DFT results

Formula; Symmetry; Case; Functional; Result
GeS2; I-42d; electron carriers; r2SCAN with spin–orbit coupling; "highest power factor over relaxation time (300 K) 10 ×10¹⁰ W/(m K² s); highest power factor over relaxation time (600 K) 30 ×10¹⁰ W/(m K² s); highest power factor over relaxation time (900 K) 49 ×10¹⁰ W/(m K² s)"
Ga16Ru7Hf6; Fm-3m; -; r²SCAN; "shear modulus 61.2 GPa; Young's modulus 162 GPa; Poisson ratio 0.33; density 10.4 g/cm³; hydrostatic bulk modulus 155 GPa; universal anisotropy index 1.8"